Calculations on La₃K₃Sb₄ [I4̄3d, #220] with r2SCAN+rVV10 yield a volume of the conventional unit cell of 1632 Å³ and a number of atoms in the cell of 40.
Calculations on SnZr₄S₇Se₃ [P3m1, #156] with r2SCAN+D3(BJ) yield a cell volume of 354.5 Å³ and a number of atoms in the cell of 15.